{"formula": "Sc2Pd6Be", "sg": "Fm-3m", "xc": "DFT (r2SCAN)", "unit cell volume [Å³]": 544.3, "number of atoms in the cell": 36}
{"formula": "NiCoCr4S8", "sg": "F-43m", "xc": "DFT (r2SCAN)", "unit cell volume [Å³]": 965.4, "number of formula units Z": 4}